[r2SCAN] Mg2Cu2Zn (C2/c): ε′(633 nm) = -23, imaginary relative permittivity (2nk) at 633 nm = 17
[r2SCAN] tetragonal TiHfN2 (P4/mmm, tetragonal): ħΩ_p = 7.9 eV, rms Fermi velocity = 0.79 ×10⁶ m/s, total DOS at the Fermi level (both spins) = 0.40 per eV per atom, electron-phonon interaction constant λel-ph = 1.03, λtr = 1.43, phonon energy at which the cumulative transport electron-phonon coupling reaches half its total = 20 meV
[r2SCAN+U] monoclinic V2PaK2O7 (C2/m, monoclinic): absolute local spin moment on V including SOC = 1.06 Bohr magnetons, net spin moment μS from a spin-orbit calculation = 2.99 μB per formula unit
[r2SCAN+rVV10 with HSE06 band edges] orthorhombic Y2BaTe4 (Pnma, orthorhombic), V_{Y} center, on the 4c site with fractional coordinates (0.06, 0.25, 0.39) (remark: further charges may be stable): (+/−) thermodynamic transition level above the valence band edge = 0.37 eV, (+/−) thermodynamic transition level below the conduction band edge = 1.04 eV, (2−/3−) thermodynamic transition level above the valence band edge = 0.67 eV, (2−/3−) thermodynamic transition level below the conduction band edge = 0.74 eV
[PBEsol+U] trigonal ZnCdMgO3 (P3m1, trigonal), -1.5% biaxial strain parallel to (0001): strain energy Es = 4.395 meV/atom, average in-plane normal stress (+ tensile, − compressive) = -2.869 GPa
[LDA] rhombohedral Zn3CdTe4 (R3m, rhombohedral): mean atomic volume = 28.8 A^3/atom
[r2SCAN+U] BaCu(CO3)F2 (P63/m): E_hull = 0.0 meV/atom, crystal density = 5.01 g/cm³
[r2SCAN+rVV10] orthorhombic YTe2S (Cmcm, orthorhombic): rigidity modulus = 27 GPa, elastic modulus = 68 GPa
[r2SCAN] monoclinic Zr4CO (P2/m, monoclinic): occupation n_4d per Zr atom = 2.8, normalized first moment of the occupied Zr 4d projected density of states about EF = -1.88 eV, occupation n_2p per C atom = 3.3, normalized first moment of the occupied C 2p projected density of states about EF = -3.42 eV, occupation n_2p per O atom = 4.9, normalized first moment of the occupied O 2p projected density of states about EF = -6.76 eV
[r2SCAN] orthorhombic PtNi4La (Cmmm, orthorhombic): unscreened plasma energy of the conduction electrons = 3.98 eV, minimum Drude plasma frequency over polarization directions = 3.78 eV, ħω of the lowest plasmon = 23.35 eV, negative of the ratio of the real to the imaginary part of the permittivity at 633 nm = 0.23, solar absorptance αs (opaque) = 38 %, T_lum (film thickness 10 nm) = 20 %
[r2SCAN + spin-orbit coupling] monoclinic Ga2CaBa2As4 (C2/m, monoclinic), electron carriers (remark: The undoped crystal's own electrons and holes change the coefficient by 10 μV/K or more up to 10¹⁸ per cm³ at 300 K, up to 10¹⁹ at 600 K and up to 10²⁰ at 900 K, and the second set's often at heavier doping and lower temperature too. Those values hang on the gap, and on giving electrons and holes the same relaxation time. r2SCAN usually makes a gap too narrow. HSE06 gives these bands a gap of 0.52 eV): peak τ-scaled power factor σS²/τ at room temperature under the constraint abs(S) ≥ 100 μV K⁻¹ = 10 ×10¹⁰ W/(m K² s)
[r2SCAN] tetragonal GaCsH4 (P42/nmc, tetragonal): basal-plane hole effective mass = 2.0 m0, hole effective mass along the c axis = 18 m0
[r2SCAN] HfZr2Pd2 (P4/mbm): R(450 nm) = 48 %, R(550 nm) = 57 %, R(633 nm) = 60 %, R(650 nm) = 62 %
[HSE06] monoclinic K8O4Br (C2/m, monoclinic): max abs(m) in O atomic spheres = 0.46 Bohr magnetons
[r2SCAN+rVV10 and r2SCAN] Ag3TaSe4 (P-43m): maximum TSM electromechanical coupling k² = 1.3 %, highest transverse thin-film piezoelectric coefficient e31,f = 0.10 C/m2, highest piezoelectric harvester figure of merit = 0.2 GPa
[r2SCAN] orthorhombic HgAg2 (Immm, orthorhombic), (100)-oriented surface: surface formation energy = 0.73 J/m^2
[r2SCAN] tetragonal RhMoNb2 (P4/mmm, tetragonal), (100)-oriented surface, outermost layer a half layer of Nb, subsurface MoRh: out-of-plane displacement of outer niobium atoms (positive away from the slab centre) = -0.14 Å
[r2SCAN] monoclinic Al3Fe6Mn (P21/m, monoclinic): crystal density = 6.24 g/cm³, decomposition energy ΔEd (compound minus competing phases) = 69 meV/atom, cohesive energy = 4.35 eV per atom, density of states at the Fermi energy = 0.49 per eV per atom
[r2SCAN+U] hexagonal SnMn3O8 (P63mc, hexagonal): mean force-constant self-term for Mn = 467 N/m, mean force-constant self-term for Sn = 390 N/m, mean force-constant self-term for O = 246 N/m
[r2SCAN+rVV10 with HSE06 band edges] orthorhombic TaCuRb2Se4 (Fddd, orthorhombic), W_{Ta} center: 0–0 transition energy for hole capture starting from charge state 0 = 1.51 eV, dFC (hole capture, initial charge state 0) = 0.23 eV, mean phonon energy Eph for capture of a hole by the 0 charge state = 25 meV, lower-bound Huang-Rhys factor for capture of a hole by the defect with charge 0 = 9.5, classical hole capture barrier (q = 0) = 1.74 eV, emission maximum assuming radiative hole capture by a center of charge 0 = 1.28 eV
[r2SCAN+rVV10 shifted to the HSE06 gap] monoclinic SnSbS2Cl (P21/m, monoclinic): 589 nm refractive index along an indicatrix axis inclined at 8° to a = 2.77, refractive index at 589 nm nearly normal to the ab plane = 3.06, refractive index n along [010] at λ = 589 nm = 5.37
[r2SCAN] tetragonal Zn4NiY5 (P4/mmm, tetragonal): incompressibility = 69 GPa
[r2SCAN] orthorhombic TiCu3Te2S2 (Cmm2, orthorhombic): partial DOS of Cu 3d states at EF per eV and Cu atom = 0.41, partial DOS of Ti 3d states at EF per eV and Ti atom = 0.36, partial DOS of Te 5s states at EF per eV and Te atom = 0.004, partial DOS of Te 5p states at EF per eV and Te atom = 0.76, partial DOS of S 3p states at EF per eV and S atom = 0.34
[r2SCAN] tetragonal CrTi2B2 (P4/mbm, tetragonal): occupation n_3d per Ti atom = 2.8, normalized first moment of the occupied Ti 3d projected density of states about EF = -2.10 eV, occupation n_3d per Cr atom = 5.0, normalized first moment of the occupied Cr 3d projected density of states about EF = -1.83 eV, occupation n_2p per B atom = 2.7, normalized first moment of the occupied B 2p projected density of states about EF = -3.06 eV